Simulation summary

At the PBEsol level, rhombohedral silver antimony ditelluride shows a density of states within about 0.2 eV of the Fermi energy of 0.258 states/eV per atom, an average vF of 7.469 10⁵ m/s, a Voigt–Reuss–Hill shear modulus of 21.64 GPa, an E_VRH of 58.05 GPa, an elastic constant C11 of 90.93 GPa and an elastic constant C12 of 41.63 GPa.

At the r2SCAN level, orthorhombic CuMg3Zn2 [Amm2] shows a density of states within about 0.2 eV of the Fermi energy of 0.291 states/eV per atom.

At the PBEsol level, orthorhombic CGe2Si2Zr [Imm2] (remark: doubtful) shows a density of states within about 0.2 eV of the Fermi energy of 0.382 states/eV per atom.

According to r2SCAN+SOC, the (110) surface of Ta2AuAl [P4mm] (8.0 Å film) has a density of states within about 0.2 eV of the Fermi energy of 0.710 states/eV per atom.

According to HSE12s, ScRhPtIn [I-4m2] has a density of states within about 0.2 eV of the Fermi energy of 0.226 states/eV per atom and an average vF of 9.006 10⁵ m/s.

According to PBEsol, the (110) facet of tetragonal CoRh4 [I4/m] (12.5 Å film) has a density of states within about 0.2 eV of the Fermi energy of 1.571 states/eV per atom, a spin polarisation in the vicinity of the Fermi level of -10.30 % and a largest on-site spin moment of 1.725 Bohr magnetons.

According to SOGGA, monoclinic Bi2HgInP2 [Pm] has a density of states within about 0.2 eV of the Fermi energy of 0.379 states/eV per atom.

At the PBEsol level, trigonal C4SiTa2V [P3m1] shows a density of states within about 0.2 eV of the Fermi energy of 0.375 states/eV per atom, a Voigt–Reuss–Hill shear modulus of 79.13 GPa, an E_VRH of 211.6 GPa, an elastic constant C11 of 349.4 GPa, an elastic constant C12 of 138.0 GPa and an elastic constant C13 of 157.6 GPa.

According to PBEsol, tetragonal Cr8Pt [I4/mmm] has a density of states within about 0.2 eV of the Fermi energy of 1.084 states/eV per atom, a Voigt–Reuss–Hill shear modulus of 93.79 GPa, an E_VRH of 252.5 GPa, an elastic constant C11 of 388.2 GPa, an elastic constant C12 of 219.8 GPa and an elastic constant C13 of 207.1 GPa.

At the PBEsol level, the (11-20) facet of rhombohedral AlCu2Sc4Zn [R-3m] (11.6 Å film) shows a density of states within about 0.2 eV of the Fermi energy of 0.946 states/eV per atom.

According to rVV10, trigonal Se3Sn2Te [P3m1] has a density of states within about 0.2 eV of the Fermi energy of 0.319 states/eV per atom, a Voigt–Reuss–Hill shear modulus of 11.06 GPa, an E_VRH of 29.69 GPa, an elastic constant C11 of 68.16 GPa, an elastic constant C12 of 29.07 GPa and an elastic constant C13 of 23.11 GPa.

According to PBEsol, tetragonal silver gallate [I-42d] (-2.4% uniaxial strain along [110]) has a density of states within about 0.2 eV of the Fermi energy of 0.262 states/eV per atom, a total energy per atom referenced to zero strain of 1.899 meV per atom and a uniaxial stress (+ tensile, − compressive) of -1.846 GPa.